diffusion Monte Carlo on cohesion (with LDA's fixed nodes, against r2SCAN) gives BaB2Se6 [Cmce] a DMC correction to the cohesive energy of -0.04 eV per atom.